First-principles data

When Br6CsCuIr [No. 5] is calculated with HSE06 hybrid DFT, the calculated direct band gap is 1.46 eV and the calculated E_gap with SO coupling is 1.32 eV.
We ran r2SCAN+DMFT at 600 K with a fixed double counting on FeNi7 [P4/mmm] (double counting: fixed, bands: r2scan, kelvin: 600) and found that its relative DMFT spectral weight of the magnetic ions at the poorer gap edge (taken as 0 for no gap or a gap set by a wide band) is 0.00 %.